| compound | space group | theory | result |
|---|---|---|---|
| CsTlSnSe2 | C2/m | r2SCAN+rVV10 | occupied Sn 5s band centre relative to the VBM -5.97 eV; tin 5p occupation number per atom 2.0; selenium 4p occupation number per atom 4.7; occupied Se 4p band centre relative to the VBM -2.10 eV |
| K₃AgPu₂Se₆ | C2/m | r2SCAN+rVV10 | occupied Pu 5f band centre relative to the VBM -1.40 eV; selenium 4p occupation number per atom 4.7; occupied Se 4p band centre relative to the VBM -1.81 eV |
| Ga₄SbAs₃ | P4̄3m | r2SCAN+rVV10 | occupied Sb 5p band centre relative to the VBM -2.83 eV; arsenic 4s occupation number per atom 1.4; occupied As 4s band centre relative to the VBM -11.19 eV; arsenic 4p occupation number per atom 3.6; occupied As 4p band centre relative to the VBM -3.26 eV |
| BaAu2SiTe4 | I222 | r2SCAN+rVV10 | occupied Te 5s band centre relative to the VBM -11.60 eV; tellurium 5p occupation number per atom 4.6; occupied Te 5p band centre relative to the VBM -3.10 eV |
| GaTeCl | Pnnm | r2SCAN+rVV10 | occupied Te 5p band centre relative to the VBM -1.99 eV; chlorine 3p occupation number per atom 5.4; occupied Cl 3p band centre relative to the VBM -2.42 eV |
| Cs₃RbTh₂Te₆ | C2/m | r2SCAN+rVV10 | occupied Th 5f band centre relative to the VBM -0.95 eV; tellurium 5s occupation number per atom 1.7; occupied Te 5s band centre relative to the VBM -9.91 eV; tellurium 5p occupation number per atom 4.8; occupied Te 5p band centre relative to the VBM -1.37 eV |
| SrGdCuSe3 | Pnma | r2SCAN+rVV10 | occupied Se 4p band centre relative to the VBM -2.72 eV |
| RbNaGa₂Cl₈ | R3̄ | r2SCAN+rVV10 | occupied Cl 3p band centre relative to the VBM -1.14 eV |
| Cu₂SnS₂ | Pm | r²SCAN | occupied S 3p band centre relative to the VBM -4.16 eV |
| LiCdAsS4 | I-4 | r2SCAN+rVV10 | occupied S 3p band centre relative to the VBM -1.91 eV |
| Rb₃PbGe₂Cl₉ | P3̄m1 | r2SCAN+rVV10 | occupied Ge 4s band centre relative to the VBM -7.07 eV; germanium 4p occupation number per atom 1.6; chlorine 3p occupation number per atom 5.5; occupied Cl 3p band centre relative to the VBM -3.97 eV |
| CuScSnTeSe₂ | Cmcm | r²SCAN | occupied Se 4p band centre relative to the VBM -3.44 eV |
| Rb₂Ag₂ZrTeS₃ | P1 | r2SCAN+rVV10 | occupied Te 5s band centre relative to the VBM -10.23 eV; tellurium 5p occupation number per atom 4.8; occupied Te 5p band centre relative to the VBM -1.59 eV; sulfur 3p occupation number per atom 4.9; occupied S 3p band centre relative to the VBM -2.37 eV |
| Ba2PaAs3 | C2/m | r2SCAN+rVV10 | occupied As 4s band centre relative to the VBM -9.09 eV; arsenic 4p occupation number per atom 4.2; occupied As 4p band centre relative to the VBM -1.15 eV |
| TlAgOsCl₆ | C2 | r2SCAN+rVV10 | occupied Os 5d band centre relative to the VBM -3.54 eV; chlorine 3p occupation number per atom 5.4; occupied Cl 3p band centre relative to the VBM -3.55 eV |
| CsLiPaTe₃ | P2₁/m | r2SCAN+rVV10 | occupied Te 5s band centre relative to the VBM -10.73 eV; tellurium 5p occupation number per atom 4.6; occupied Te 5p band centre relative to the VBM -2.24 eV |
| Ba₂La₂Se₅ | Cmce | r2SCAN+rVV10 | occupied Se 4p band centre relative to the VBM -1.69 eV |
| Rb₂SnBr₂Cl₂ | I4/mmm | r2SCAN+rVV10 | occupied Br 4p band centre relative to the VBM -2.94 eV; chlorine 3p occupation number per atom 5.5; occupied Cl 3p band centre relative to the VBM -4.35 eV |
| Al₃Te₃I | Pnma | r2SCAN+rVV10 | occupied I 5p band centre relative to the VBM -1.85 eV |
| In₇Cr₉S₂₄ | Cm | r²SCAN | occupied S 3p band centre relative to the VBM -2.93 eV |
| indium selenide bromide (InSeBr) | P2₁/c | r2SCAN+rVV10 | occupied Br 4p band centre relative to the VBM -2.14 eV |
| TlAgPb₂Cl₆ | R3 | r2SCAN+rVV10 | occupied Pb 6s band centre relative to the VBM -6.25 eV; lead 6p occupation number per atom 1.2; chlorine 3p occupation number per atom 5.5; occupied Cl 3p band centre relative to the VBM -2.21 eV |
| CsCaGaTe₃ | Cmcm | r2SCAN+rVV10 | occupied Te 5s band centre relative to the VBM -10.47 eV; tellurium 5p occupation number per atom 4.8; occupied Te 5p band centre relative to the VBM -1.75 eV |
| GdPoCl | P4/nmm | r2SCAN+rVV10 | occupied Cl 3p band centre relative to the VBM -5.16 eV |